First-principles data

r2SCAN gives SrGa2O(BO3)2 (space group R32) a calculated bandgap of 4.5 eV.
r²SCAN+U predicts that monoclinic Ca<sub>2</sub>CoPoO<sub>6</sub> (space group P2<sub>1</sub>/c, monoclinic) has a largest local spin moment inside an integration sphere of 2.59 μB and a min E(other magnetic orders) − min E(altermagnetic orders) of -3.9 meV per magnetic atom.
HSE06 predicts that holes in tetragonal Tb<sub>2</sub>MgGe<sub>2</sub> (space group P4/mbm, tetragonal) has a (PF/τ)_max (300 K) of 0.12 ×10¹⁰ W/(m K² s), a (PF/τ)_max (600 K) of 0.21 ×10¹⁰ W/(m K² s) and a (PF/τ)_max (900 K) of 0.39 ×10¹⁰ W/(m K² s).
r²SCAN+SOC predicts that triclinic C<sub>12</sub>H<sub>12</sub>ClCuN<sub>4</sub>O<sub>4</sub>S<sub>4</sub> (space group P-1, triclinic) has a valence-band spin-splitting energy of 0.00 meV, a coefficient α of the SOC-induced valence-band spin splitting of 0.00 eV Å, a conduction-band spin splitting of 0.00 meV and a spin-splitting strength α in the conduction band of 0.00 eV Å.
r2SCAN gives rhombohedral AgIn(SeO<sub>4</sub>)<sub>2</sub> (space group R-3, rhombohedral) a Se 4p PDOS per atom integrated over occupied states of 1.4, a band center ε_4p − E<sub>VBM</sub> of occupied Se states of -5.71 eV, an O 2p PDOS per atom integrated over occupied states of 4.8 and a band center ε_2p − E<sub>VBM</sub> of occupied O states of -2.66 eV.
HSE06 gives CaY2ZrO6 (space group R3) a calculated bandgap of 6.2 eV.
PBEsol predicts that MnRu5Co6 (space group Cmmm) has a DOS within ~0.4 eV of E<sub>F</sub> of 1.427 states/eV per atom, a spin polarization P close to the Fermi level of 3.11 % and a maximum local spin moment of 2.020 μB.
r²SCAN+U gives AgFe(SO4)2 (space group C2/m) an E above hull of 1 meV atom⁻¹ and a density of 3.86 g/cm^3.
r²SCAN+rVV10 predicts that orthorhombic NaTlO (space group Pmmn, orthorhombic) has an E above hull of 28 meV atom⁻¹, a cohesive energy E<sub>c</sub> of 3.18 eV/atom, a density of 6.94 g/cm^3 and a formation enthalpy with spin-orbit coupling of -1.041 eV/atom.
PBEsol predicts that Fr3Cs3H2Br4 (space group C2/m) has a m<sub>e</sub>* of 0.44 m_0.
HSE06 predicts that C3H5N9O3 (space group P21) has a calculated bandgap of 4.8 eV.
r2SCAN predicts that La2ZnScSe5 (space group Cmc21) has a formation energy from the elements of -1.9 eV/atom.
r2SCAN predicts that triclinic RaSrAmSbO<sub>6</sub> (space group P-1, triclinic) has an Am 6d PDOS per atom integrated over occupied states of 1.4, a band center ε_6d − E<sub>VBM</sub> of occupied Am states of -4.78 eV, an Am 5f PDOS per atom integrated over occupied states of 6.3, a band center ε_5f − E<sub>VBM</sub> of occupied Am states of -0.89 eV, a Sb 5s PDOS per atom integrated over occupied states of 0.7 and a band center ε_5s − E<sub>VBM</sub> of occupied Sb states of -9.50 eV.
r²SCAN+rVV10 gives amorphous La<sub>0.45</sub>Hf<sub>0.27</sub>Si<sub>0.2</sub>Al<sub>0.08</sub>O<sub>1.735</sub> (remark: a learned potential made the glass) a density of 6.136 g/cm^3, an E-modulus of 93.913 GPa, an average cation CN of 5.928, an average distance between bonded atoms of 2.235 Å and an energy of formation ΔE<sub>f</sub> of -3.589 eV/atom.
r2SCAN gives tetragonal MgAg<sub>2</sub>SnS<sub>4</sub> (space group P-42m, tetragonal) (ε<sub>biax</sub> = -3% in the (001) plane) a volume per atom of 23 A^3/atom.
r²SCAN+U predicts that Tl2CdCoF6 (space group P2/m) has a m<sub>e</sub>* of 0.59 m_0.
r2SCAN predicts that RbSO3F (space group Pnma, orthorhombic) has a S NQCC (absolute value) of 17.3 MHz, a highest-frequency S NQR line of 8.67 MHz, an EFG V<sub>zz</sub> (F) of 22.7 ×10²¹ V/m² and a η<sub>Q</sub>(F) of 0.01.
r2SCAN predicts that tetragonal HfMnAl<sub>5</sub> (space group P4/mmm, tetragonal) has an EFG V<sub>zz</sub> (Hf) of -13.3 ×10²¹ V/m², a η<sub>Q</sub>(Hf) of 0.00, a Hf NQCC (absolute value) of 1085 MHz, a highest-frequency Hf NQR line of 233 MHz, an EFG V<sub>zz</sub> (Mn) of 2.43 ×10²¹ V/m² and a η<sub>Q</sub>(Mn) of 0.00.
r2SCAN gives UNi2 (space group P63/mmc) an elastic stiffness constant C<sub>11</sub> of 237 GPa, an elastic stiffness constant C<sub>12</sub> of 108 GPa, an elastic stiffness constant C<sub>13</sub> of 100 GPa, an elastic stiffness constant C<sub>33</sub> of 235 GPa and an elastic stiffness constant C<sub>44</sub> of 50.4 GPa.
HSE06 gives trigonal ordered Zr<sub>0.5</sub>Ti<sub>2.5</sub>C<sub>2</sub> (space group P3m1, trigonal) a formation energy from the elements of -0.8 eV/atom.
rev-vdW-DF2 predicts that monoclinic ZrCl<sub>2</sub>Br<sub>2</sub> (space group P2/c, monoclinic) has a formation energy from the elements of -1.8 eV/atom.
r²SCAN+D3(BJ) gives NbS2 (space group R-3m) a DOS within ~0.4 eV of E<sub>F</sub> of 0.508 states/eV per atom.
HSE06 gives rhombohedral In<sub>5</sub>N<sub>2</sub>P<sub>2</sub>Sb (space group R3m, rhombohedral) (2 GPa) a calculated bandgap of 0.0 eV.
PBEsol gives tetragonal BeAl<sub>2</sub>SiN<sub>4</sub> (space group I-42m, tetragonal) an elastic constant C<sub>33</sub> of 337.4 GPa, an elastic constant C<sub>44</sub> of 194.3 GPa, a Voigt-Reuss-Hill Poisson ratio ν<sub>VRH</sub> of 0.234, a longitudinal wave speed c<sub>L</sub> in a polycrystal of 11.03 km s⁻¹, a transverse sound velocity v<sub>t</sub> of the polycrystalline aggregate of 6.501 km s⁻¹ and a Debye temperature from elastic constants of 1015 K.
PBEsol gives Au at the Ni position (site 2 of 4) in tetragonal MnFe<sub>6</sub>Ni<sub>7</sub> (space group P4/mmm, tetragonal) (doped with 14.3% gold) a DOS within ~0.4 eV of E<sub>F</sub> of 0.916 states/eV per atom, a spin polarization P close to the Fermi level of -23.31 % and a maximum local spin moment of 2.731 μB.
r²SCAN+rVV10 gives monoclinic AgGe<sub>2</sub>AsSe<sub>6</sub> (space group C2/c, monoclinic) (300 K) a cubic force at classical thermal amplitudes (% of harmonic) of 18, a percentage of the inverse lifetime of heat-carrying phonons due to four-phonon collisions of 27 and an off-diagonal contribution to lattice thermal conductivity in percent of 39.
PBEsol predicts that monoclinic Nb<sub>5</sub>Mo<sub>3</sub>C<sub>4</sub> (space group Cm, monoclinic) has a volume per atom of 13 A^3/atom.
PBEsol predicts that the (110) tetragonal Ca<sub>4</sub>ZnAl surface (space group P4/mmm, tetragonal) (10.4 Å thick layer) (remark: doubtful) has a DOS within ~0.2 eV of E<sub>F</sub> of 0.855 states/eV per atom.
MS2 predicts that tetragonal CaHfN<sub>2</sub> (space group P4/nmm, tetragonal) has a formation energy from the elements of -1.4 eV/atom.
r²SCAN+rVV10 and r²SCAN predicts that monoclinic AgInSeS (space group Cc, monoclinic) has an elastic stiffness constant C<sub>46</sub> of -1.7 GPa.
PBEsol predicts that cubic BaSrScRuO<sub>6</sub> (space group F-43m, cubic) (remark: not the ground state) has a volume per atom of 13 A^3/atom.
HSE12s predicts that rhombohedral RuMn<sub>3</sub>S<sub>6</sub> (space group R-3, rhombohedral) (remark: not the ground state) has a maximum local spin moment of 4.325 μB.